According to PBE+D3(BJ), TiSeTe (Pm) has a volume of the unit cell of 282.3 Å³ and a number of atoms in the cell of 12. At the DFT (LDA) level, HgCl (I4/mmm) shows a unit cell volume (8 atoms) of 200.2 Å³. At the PBE+D3(BJ) level, BiVC2 (P3m1, no. 156) shows a unit cell volume (12 atoms) of 187.0 Å³ and a volume per atom of 15.58 Å³. At the PET-MAD-S 1.6+D3(BJ) (machine-learned potential) level, rhombohedral Ca3SiO5 (R3m) shows a unit cell volume (hexagonal axes, 81 atoms) of 1090 Å³.